{"compound": "Cu2HgSnSe3Te", "space_group": "Cm", "method": "PET-OMAD-S (machine-learned potential)", "unit cell volume (16 atoms) [Å³]": 406.4}
{"compound": "Hf2Ni2InSb", "space_group": "Pm", "method": "r²SCAN", "cell volume V [Å³]": 448.8, "number of atoms in the cell": 24, "volume per atom [Å³]": 18.70}